tetragonal TaNbRe4Mo2 (space group P-4m2, No. 115) / PET-OMat-S (machine-learned potential) / unit cell volume (8 atoms): 127.3 Å³ / volume per atom: 15.91 Å³
monoclinic CeMoO4Cl (space group Pc, No. 7) / RPBE / unit cell volume (Z = 4): 476.8 Å³ / volume per atom: 17.03 Å³
trigonal Ni2Ag15O3 (space group P-3m1, No. 164) / DFT-r2SCAN / unit-cell volume: 305.8 Å³ / number of atoms in the cell: 20 / volume per atom: 15.29 Å³
orthorhombic InSe (indium(II) selenide) (space group Pnnm, No. 58) / DFT-r2SCAN / unit cell volume (Z = 4): 221.6 Å³
tetragonal Al4AsPSb2 (space group P-42m, No. 111) / DFT-PBE / unit cell volume: 208.6 Å³ / number of formula units Z: 1 / volume per atom: 26.08 Å³
beta-digallium triselenide (space group Cc, No. 9) / DFT-PBE / unit cell volume (20 atoms): 523.8 Å³
tetragonal Y2Pt4AuSi3 (space group P-4m2, No. 115) / DFT-r2SCAN / conventional cell volume (10 atoms): 178.7 Å³
monoclinic Ti2WC3 (space group C2/m, No. 12) / DFT-r2SCAN / cell volume: 243.4 Å³ / number of formula units Z: 4
rhombohedral WMoN (space group R3m, No. 160) / DFT-PBE / unit cell volume (hexagonal axes, 9 atoms): 109.7 Å³ / volume per atom: 12.19 Å³
Ag2SiO3 (space group P212121) / r²SCAN+rVV10 / unit cell volume: 317.0 Å³ / number of atoms in the cell: 24
monoclinic CuTa3O8 (space group C2/m, No. 12) / r²SCAN+rVV10 / cell volume V: 408.5 Å³ / number of formula units Z: 2 / volume per atom: 17.02 Å³
trigonal Na4Se3S (space group P3m1, No. 156) / DFT-HSE06 / conventional cell volume (8 atoms): 197.3 Å³ / volume per atom: 24.66 Å³